Crystal	Symmetry	Method	DMFT spectral gap in the paramagnetic state [eV]	Largest single-axis instantaneous local moment from dynamical mean-field theory [Bohr magnetons]	Maximum persistent local magnetic moment along one axis in the paramagnetic state (DMFT) [Bohr magnetons]
Co3Cu5	R-3m	r2SCAN+DMFT at 600 K with a fixed double counting, paramagnetic	0.0	1.55	0.62